Calculated properties

triclinic GaRb2CsF6 (space group P-1, no. 2)
functional: WC
remark: doubtful: it includes the strain energy of another functional's geometry
Rb3GaF6–Cs3GaF6 mixing energy (P-1 endmembers as reference): 16.11 meV per atom